First-principles data

Q: What does r²SCAN+rVV10 with HSE06 band edges give for In(101) on KCl(110) (rock salt structure)?
A: The φ_Bn is 2.44 eV.

Task: estimate the r²SCAN result for Mg2ZnSe2S (Cmc21) (at 300 K).
Answer: frequency at which the normalised accumulated lattice thermal conductivity for 100 nm crystallites reaches 50% 60 1/cm and frequency at which the normalised accumulated lattice thermal conductivity for 100 nm crystallites reaches 90% 121 1/cm

Q: What does r²SCAN give for triclinic Ba3Bi2O6 (P-1, triclinic)?
A: The hole effective mass at 9° from [01−1] is 3.0 m₀, the hole effective mass at 2° from [111] is 6.3 m₀ and the hole effective mass at 18° from the normal to the bc plane is 19 m₀.

Task: estimate the HSE result for tetragonal ScMnAsO (P4/nmm, tetragonal).
Answer: calculated direct gap E_g^dir 1.56 eV